DFT results

Formula, Symmetry, Case, Method, Remark, Result
monoclinic SnTa2HfSe8, "P2/m, monoclinic", "two-dimensional structure, 1 layer", rVV10, -, cleaving energy 0.40 J m⁻²
Fe2CoNi, Fm-3m, (331) surface, DFT (r2SCAN), -, E_surf 2.39 J m⁻²
TbIr3B2, P6/mmm, "S substituting for B, 1 in 12", DFT (PBEsol), -, cell length a 5.409 Å; lattice constant c 3.172 Å; average distance from the dopant site to its 6 nearest neighbors 2.387 Å; atomic volume change ΔΩ/Ω_0 1.761 %
chalcopyrite ZnGeAs2, -, -, r²SCAN+rVV10, -, maximum M_2 (longitudinal acoustic mode) 102.07 10⁻¹⁵ s³/kg; maximum n⁷p²/(ρv) for Brillouin scattering 3603.2 10⁻⁹ m² s/kg; pressure dependence of the mean index of refraction d⟨n⟩/dP -32.93 10⁻³ per GPa; maximum stress-optic constant C 20.9 per TPa
monoclinic Ni2La2Ge, "C2/c, monoclinic", -, DFT (r2SCAN), -, elastic shear modulus 28.6 GPa; E-modulus 77.1 GPa; Poisson's ratio σ 0.35; mass per unit volume 7.70 g/cm³; bulk modulus −V(∂P/∂V) 83.3 GPa; universal anisotropy index A^U 0.37
hexagonal PdHf4C3, "P6_3/mmc, hexagonal", -, DFT (r2SCAN), -, mass per unit volume 12.63 g/cm³; decomposition energy ΔE_d (compound minus competing phases) 50 meV/atom; energy of cohesion 7.55 eV atom⁻¹; D(E_F) 0.37 per eV per atom
CsICl2, R-3m, -, DFT (PBEsol), -, calculated E_gap 2.15 eV
tetragonal CdHgTe2, "P-4m2, tetragonal", mobile holes (h⁺), r²SCAN + spin-orbit coupling, "The undoped crystal's own electrons and holes change the coefficient by 10 μV/K or more up to 10¹⁸ per cm³ at 300 K, up to 10¹⁹ at 600 K and up to 10¹⁹ at 900 K, and the second set's often at heavier doping and lower temperature too. Those values, of which some even have their sign reversed, hang on the gap, and on giving electrons and holes the same relaxation time. r2SCAN usually makes a gap too narrow. HSE06 gives these bands a gap of 0.45 eV", (PF/τ)_max (300 K) 4.8 ×10¹⁰ W/(m K² s); (PF/τ)_max (600 K) 14 ×10¹⁰ W/(m K² s); (PF/τ)_max (900 K) 30 ×10¹⁰ W/(m K² s)
triclinic Bi5SrO9, "P1, triclinic", -, r²SCAN+rVV10, -, C44 34.0 GPa; C55 20.9 GPa; C66 33.9 GPa; C14 6.0 GPa; C15 -3.7 GPa; C16 -9.9 GPa
DyNiAl2, Cmcm, -, DFT (r2SCAN), -, ΔH_f -0.69 eV atom⁻¹
monoclinic Y6CS5, "C2/m, monoclinic", -, DFT (r2SCAN), -, "occupation n_4d per Y atom 2.1; occupation n_2p per C atom 3.4; carbon 2p band centre (filled states only, Fermi level at zero) -2.67 eV; occupation n_3p per S atom 4.7; sulfur 3p band centre (filled states only, Fermi level at zero) -5.32 eV"
monoclinic ZnBi2F8, "C2/m, monoclinic", -, hybrid DFT (HSE06), -, electronic contribution to the dielectric constant 2.80; index of refraction 1.67; refractive index anisotropy (Δn) 0.037; optical reflectivity at photon energies below E_g 0.063; optical polarizability 14.2 Å³ per formula unit